Calculated properties

- Sr5Ca3Mn7FeO24 [Cm]: hybrid DFT (HSE06) calculated E_g (one spin channel) 2.06 eV